Calculated properties

With r²SCAN with HSE06 band edges, we obtain for the MgB2/ZnO(0001) contact (remark: this method failed its lab check) an n-SBH of -0.49 eV and a p-SBH of 2.99 eV. With r²SCAN+rVV10, we obtain for the BaTe(100)/AgTaF6(001) interface an interfacial work of separation of 0.78 J m⁻², a minimum atom–atom distance between film and substrate of 2.58 Å and an interfacial dipole of -0.14 eV.